DFT results

At the r2SCAN+rVV10 shifted to the HSE06 gap level, Na₂Pb₃PuSe₆ in C2/m, no. 12 shows an index of refraction at 589 nm for light polarized 48° from the c-axis of 2.93, a real part of the refractive index for E ∥ b at 589 nm of 3.01 and an index of refraction at 589 nm along a principal axis tilted 29° from a of 3.08.
At the r2SCAN+U+rVV10 shifted to the HSE06 gap level, K₂MnBr₅ in I4mm, no. 107 shows an ordinary-ray index of refraction at a wavelength of 589 nm of 1.25 and a RI at 589 nm (along c) of 1.47.
According to r2SCAN+U shifted to the HSE06 gap, MgV₈(PO₄)₁₂ in P1, no. 1 has an index of refraction at 17° to the b-axis for a wavelength of 589 nm of 2.28, an index of refraction at 589 nm for light polarized 23° from the c-axis of 2.32 and an index of refraction at 589 nm along a principal axis tilted 27° from a of 2.49.
At the r2SCAN+rVV10 shifted to the HSE06 gap level, Ba2CdO2I2 in C2/m shows a refractive index at 589 nm nearly normal to the bc plane of 2.05, a real part of the refractive index for E ∥ b at 589 nm of 2.08 and an index of refraction at 589 nm for light polarized 9° from the c-axis of 2.12.
At the r2SCAN+rVV10 shifted to the HSE06 gap level, Fr₂RbTaTe₄ in I4̄2m, no. 121 shows an ordinary-ray index of refraction at a wavelength of 589 nm of 2.71 and a RI at 589 nm (along c) of 2.59.
According to r2SCAN+rVV10 shifted to the HSE06 gap, P₃N₃Br₃F₃ in Cmc2₁, no. 36 has a refractive index n along [100] at λ = 589 nm of 1.74, a real part of the refractive index for E ∥ b at 589 nm of 1.73 and a RI at 589 nm (along c) of 1.72.
At the r2SCAN+rVV10 shifted to the HSE06 gap level, RbAgLaCl₅ in C2/c, no. 15 shows an index of refraction at 589 nm for light polarized 31° from the c-axis of 1.71, an index of refraction at 589 nm along a principal axis tilted 49° from a of 1.75 and a real part of the refractive index for E ∥ b at 589 nm of 1.76.
According to r2SCAN+rVV10 shifted to the HSE06 gap, Ba₃In₂As₄ in Pnnm, no. 58 has a refractive index n along [100] at λ = 589 nm of 3.40, a real part of the refractive index for E ∥ b at 589 nm of 3.54 and a RI at 589 nm (along c) of 3.73.
At the r2SCAN+U shifted to the HSE06 gap level, CuFeV4O12 in C2 shows a real part of the refractive index for E ∥ b at 589 nm of 2.09, an index of refraction at 589 nm for light polarized 28° from the c-axis of 2.34 and an index of refraction at 589 nm along a principal axis tilted 48° from a of 3.12.
At the r2SCAN+rVV10 shifted to the HSE06 gap level, Na₂Pb₃US₆ in C2/m, no. 12 shows an index of refraction at 589 nm along a principal axis tilted 7° from a of 2.62, a real part of the refractive index for E ∥ b at 589 nm of 2.63 and a refractive index at 589 nm approximately along c* of 2.77.
At the r2SCAN shifted to the HSE06 gap level, ordered Ta₀.₅Nb₀.₅O₂ in I4₁md, no. 109 shows an ordinary-ray index of refraction at a wavelength of 589 nm of 2.68 and a RI at 589 nm (along c) of 3.77.
According to r2SCAN shifted to the HSE06 gap, Hf(O₂)(SO₄) in Pnma, no. 62 has a refractive index n along [100] at λ = 589 nm of 1.70, a real part of the refractive index for E ∥ b at 589 nm of 1.70 and a RI at 589 nm (along c) of 1.69.
At the r2SCAN+rVV10 shifted to the HSE06 gap level, BaCaI4 in P2/m shows a refractive index at 589 nm nearly normal to the bc plane of 1.93, a real part of the refractive index for E ∥ b at 589 nm of 1.96 and an index of refraction at 589 nm for light polarized 5° from the c-axis of 1.97.
According to r2SCAN shifted to the HSE06 gap, LiAmF₄ in I4₁/a, no. 88 has an ordinary-ray index of refraction at a wavelength of 589 nm of 1.54 and a RI at 589 nm (along c) of 1.56.
According to r2SCAN+U shifted to the HSE06 gap, BaUTaO₆ in P3̄1c, no. 163 has an ordinary-ray index of refraction at a wavelength of 589 nm of 2.03 and a RI at 589 nm (along c) of 1.86.
At the r2SCAN shifted to the HSE06 gap level, Na2YInO4 in P2/m shows a refractive index along c* at a wavelength of 589 nm of 1.82, a refractive index n along [100] at λ = 589 nm of 1.89 and a real part of the refractive index for E ∥ b at 589 nm of 1.91.
According to r2SCAN shifted to the HSE06 gap, monoclinic caesium hydrogen sulphate has an index of refraction at 589 nm along a principal axis tilted 5° from a of 1.53, a refractive index at 589 nm approximately along c* of 1.54 and a real part of the refractive index for E ∥ b at 589 nm of 1.55.
At the r2SCAN+U+rVV10 shifted to the HSE06 gap level, TlMnBr₄ in P1̄, no. 2 shows an index of refraction at 589 nm along a principal axis tilted 36° from a of 1.54, an index of refraction at 51° to the b-axis for a wavelength of 589 nm of 2.00 and an index of refraction at 589 nm for light polarized 39° from the c-axis of 2.57.
According to r2SCAN+U shifted to the HSE06 gap, NaCuNiF6 in P-31c has an ordinary-ray index of refraction at a wavelength of 589 nm of 1.79 and a RI at 589 nm (along c) of 1.62.
According to r2SCAN shifted to the HSE06 gap, ZnPtO₃ in R3̄, no. 148 has an ordinary-ray index of refraction at a wavelength of 589 nm of 2.62 and a RI at 589 nm (along c) of 2.51.
According to r2SCAN+U shifted to the HSE06 gap, LaCe(AsO₄)₂ in I4̄m2, no. 119 has an ordinary-ray index of refraction at a wavelength of 589 nm of 1.77 and a RI at 589 nm (along c) of 1.85.
According to r2SCAN shifted to the HSE06 gap, Ba₇H₁₂Br₂ in P6̄, no. 174 has an ordinary-ray index of refraction at a wavelength of 589 nm of 1.99 and a RI at 589 nm (along c) of 1.97.
At the r2SCAN shifted to the HSE06 gap level, PdSiS in Pca2₁, no. 29 shows a refractive index n along [100] at λ = 589 nm of 4.77, a real part of the refractive index for E ∥ b at 589 nm of 5.49 and a RI at 589 nm (along c) of 5.10.
At the r2SCAN+rVV10 shifted to the HSE06 gap level, Cu(H2PO2)2 in Pbca shows a refractive index n along [100] at λ = 589 nm of 1.70, a real part of the refractive index for E ∥ b at 589 nm of 1.72 and a RI at 589 nm (along c) of 1.71.